We ran OFR2 on Ta2FeCo2 [Immm] (remark: another spin order may be lower) and found that its net moment per formula unit is 2.11 μB.